Computed values

Q: What does SevenNet-0 (machine-learned potential) give for ZnSiN2 in I-42d?
A: The cell volume is 168.7 Å³ and the number of formula units Z is 4.

Task: estimate the DFT-r2SCAN result for hexagonal yttria in P3̄m1.
Answer: cell volume (5 atoms) 67.65 Å³

Task: estimate the DFT (LDA) result for Pt2Ni2Ga3Al3 in Pm.
Answer: cell volume V 143.9 Å³, number of formula units Z 1 and volume per atom 14.39 Å³

Task: estimate the DFT-r2SCAN result for lithium aluminum carbide (LiAlC) in P4/nmm.
Answer: conventional cell volume 67.98 Å³, number of formula units Z 2 and volume per atom 11.33 Å³

Task: estimate the DFT (LDA) result for Pt₃In intermetallic in Cmmm.
Answer: unit cell volume (Z = 2) 126.3 Å³ and volume per atom 15.78 Å³

Q: What does DFT-r2SCAN give for nickel tin phosphide (NiSnP) in P2₁/c?
A: The unit cell volume (12 atoms) is 201.0 Å³ and the volume per atom is 16.75 Å³.

Q: What does DFT-r2SCAN give for L12 Co₃Nb?
A: The unit cell volume is 46.71 Å³, the number of formula units Z is 1 and the volume per atom is 11.68 Å³.

Task: estimate the SevenNet-0 (machine-learned potential) result for tin cadmium fluoride (SnCdF₄) in R3̄m.
Answer: volume of the conventional unit cell (hexagonal axes) 273.5 Å³ and number of atoms in the cell 18

Task: estimate the DFT-r2SCAN result for Ag5SbS4 in Cmc21.
Answer: cell volume V (40 atoms) 850.4 Å³ and volume per atom 21.26 Å³

Task: estimate the PBE+D3(BJ) result for zinc-blende ZnTe.
Answer: unit cell volume (Z = 4) 225.7 Å³

Task: estimate the DFT-PBEsol result for lanthanum diselenide in P2₁/c.
Answer: volume of the conventional unit cell (Z = 4) 300.6 Å³ and volume per atom 25.05 Å³

Q: What does mBEEF give for rubidium sodium mercury arsenide (Rb₂Na₂HgAs₂) in R3̄m?
A: The conventional cell volume (hexagonal axes) is 755.0 Å³ and the number of formula units Z is 3.

Q: What does DFT-PBE give for hafnium tantalum carbide (HfTaC₂) in R3̄m?
A: The volume of the conventional unit cell (hexagonal axes) is 285.2 Å³, the number of atoms in the cell is 24 and the volume per atom is 11.88 Å³.

Q: What does SOGGA give for ScAg5Si in P4/mmm?
A: The volume of the unit cell is 123.0 Å³ and the number of atoms in the cell is 7.

Task: estimate the PET-OMat-S (machine-learned potential) result for neodymium copper cobalt phosphide (NdCuCoP₂) in I4̄m2.
Answer: volume of the unit cell 152.5 Å³ and number of atoms in the cell 10

Task: estimate the B3LYP result for Cu in Fm-3m.
Answer: unit cell volume 50.20 Å³ and number of atoms in the cell 4

Q: What does MACE-MPA-0+D3(BJ) (machine-learned potential) give for ordered Na₀.₅Li₀.₅TaO₃ in Amm2?
A: The cell volume (20 atoms) is 249.4 Å³.

Task: estimate the DFT-r2SCAN result for VCr₂Co₆Al₃ intermetallic in Immm.
Answer: cell volume V (24 atoms) 276.1 Å³

Task: estimate the r2SCAN+rVV10 result for lanthanum gallium telluride (LaGaTe₃) in P1̄.
Answer: unit cell volume 2530 Å³ and number of atoms in the cell 80

Task: estimate the DFT-PBEsol result for ordered Ga₀.₅Al₀.₅P₀.₅Sb₀.₅ in R3m.
Answer: conventional cell volume (hexagonal axes) 295.4 Å³ and number of atoms in the cell 12

Task: estimate the DFT-r2SCAN result for Ag₂Pd₂AuSn intermetallic in P1.
Answer: cell volume 102.3 Å³ and number of formula units Z 1

Q: What does DFT-PBEsol give for ruthenium bismuth phosphide (Ru₄BiP) in P4mm?
A: The cell volume (6 atoms) is 93.94 Å³.

Q: What does PET-OMAD-S (machine-learned potential) give for PbSb2O6-type strontium metaantimonate?
A: The volume of the conventional unit cell (Z = 1) is 131.0 Å³ and the volume per atom is 14.56 Å³.

Q: What does PET-OMat-S (machine-learned potential) give for half-Heusler SnPdHf?
A: The unit cell volume is 257.3 Å³ and the number of formula units Z is 4.